First-principles data

- Rb2KGe3Cl9 in P21/m, #11: r²SCAN+rVV10 magnetic moment 0.00 μB per formula unit
- K3In4Bi4 in I4/mmm, #139: LDA magnetic moment 0.00 μB per formula unit
- Ti3MoCo4 in R-3m, #166: PBEsol (remark: another spin order may be lower) magnetic moment 4.71 μB per formula unit
- Mn3AuN in P-4m2, #115: r2SCAN magnetic moment 0.00 μB per formula unit